Calculated properties

NiTeF6 (R-3) | r2SCAN+U | antiferromagnetic transition temperature 11 K | magnetic transition temperature from mean-field theory (MFT) 15 K | Curie–Weiss θ -18 K | magnon band width 4.7 meV | maximum spin wave speed c_max 2.8 km s⁻¹ | minimum magnon velocity v_min 2.2 km s⁻¹